Calculated properties

Crystal & Symmetry & System & Theory & Remark & Result \\
\hline
ZnTe & F-43m & electron transport & r2SCAN + SOC & - & maximum S²σ/τ at 300 K for abs(S) ≥ 100 μV/K 1.3 ×10¹⁰ W/(m K² s); maximum S²σ/τ at 600 K for abs(S) ≥ 100 μV/K 41 ×10¹⁰ W/(m K² s) \\
InCu$_2$YO$_4$ & P-3m1 & electron transport & r2SCAN + SOC & The undoped crystal's own electrons and holes change the coefficient by 10 μV/K or more up to 10¹⁸ per cm³ at 900 K, and the second set's often at heavier doping and lower temperature too. Those values hang on the gap, and on giving electrons and holes the same relaxation time. r2SCAN usually makes a gap too narrow. HSE06 gives these bands a gap of 1.89 eV & largest ratio of power factor to scattering time at 300 K 3.8 ×10¹⁰ W/(m K² s); largest ratio of power factor to scattering time at 600 K 9.1 ×10¹⁰ W/(m K² s); largest ratio of power factor to scattering time at 900 K 14 ×10¹⁰ W/(m K² s) \\
CsSn2Br5 & I4/mcm & holes & HSE06 + SOC & - & largest ratio of power factor to scattering time at 300 K 13 ×10¹⁰ W/(m K² s); largest ratio of power factor to scattering time at 600 K 19 ×10¹⁰ W/(m K² s); largest ratio of power factor to scattering time at 900 K 20 ×10¹⁰ W/(m K² s) \\
Bi$_2$Se$_3$O$_{10}$ & C2/c & electron transport & r2SCAN + SOC & - & largest ratio of power factor to scattering time at 300 K 4.5 ×10¹⁰ W/(m K² s); largest ratio of power factor to scattering time at 600 K 5.6 ×10¹⁰ W/(m K² s); largest ratio of power factor to scattering time at 900 K 7.2 ×10¹⁰ W/(m K² s) \\
PdSnSe3 & C2/m & electrons & HSE06 + SOC & - & largest ratio of power factor to scattering time at 300 K 6.0 ×10¹⁰ W/(m K² s); largest ratio of power factor to scattering time at 600 K 20 ×10¹⁰ W/(m K² s); largest ratio of power factor to scattering time at 900 K 37 ×10¹⁰ W/(m K² s) \\
TiBa$_2$O$_4$ & I4/mmm & p-type transport & r2SCAN + SOC & - & largest ratio of power factor to scattering time at 300 K 20 ×10¹⁰ W/(m K² s); largest ratio of power factor to scattering time at 600 K 43 ×10¹⁰ W/(m K² s); largest ratio of power factor to scattering time at 900 K 55 ×10¹⁰ W/(m K² s) \\
ordered Mg$_{0.25}$Zn$_{0.75}$O & Pmn2$_1$ & electron transport & HSE06 + SOC & - & largest ratio of power factor to scattering time at 300 K 2.2 ×10¹⁰ W/(m K² s); largest ratio of power factor to scattering time at 600 K 6.2 ×10¹⁰ W/(m K² s); largest ratio of power factor to scattering time at 900 K 11 ×10¹⁰ W/(m K² s) \\
PdZnTeO$_6$ & P-31c & p-type transport & r2SCAN + SOC & - & largest ratio of power factor to scattering time at 300 K 28 ×10¹⁰ W/(m K² s); largest ratio of power factor to scattering time at 600 K 38 ×10¹⁰ W/(m K² s); largest ratio of power factor to scattering time at 900 K 39 ×10¹⁰ W/(m K² s) \\
ordered Sr$_{0.75}$Ca$_{0.25}$S & Cmmm & electron transport & r2SCAN + SOC & - & largest ratio of power factor to scattering time at 300 K 11 ×10¹⁰ W/(m K² s); largest ratio of power factor to scattering time at 600 K 29 ×10¹⁰ W/(m K² s); largest ratio of power factor to scattering time at 900 K 55 ×10¹⁰ W/(m K² s) \\
cubic SrHfO3 & Pm-3m & holes & HSE06 + SOC & - & largest ratio of power factor to scattering time at 300 K 33 ×10¹⁰ W/(m K² s); largest ratio of power factor to scattering time at 600 K 69 ×10¹⁰ W/(m K² s); largest ratio of power factor to scattering time at 900 K 99 ×10¹⁰ W/(m K² s) \\
Ti(TeO3)2 & P21/c & electrons & r2SCAN + SOC & - & largest ratio of power factor to scattering time at 300 K 13 ×10¹⁰ W/(m K² s); largest ratio of power factor to scattering time at 600 K 24 ×10¹⁰ W/(m K² s); largest ratio of power factor to scattering time at 900 K 26 ×10¹⁰ W/(m K² s) \\
InCl & Cmcm & electron transport & r2SCAN + SOC & - & largest ratio of power factor to scattering time at 300 K 9.3 ×10¹⁰ W/(m K² s); largest ratio of power factor to scattering time at 600 K 27 ×10¹⁰ W/(m K² s); largest ratio of power factor to scattering time at 900 K 48 ×10¹⁰ W/(m K² s) \\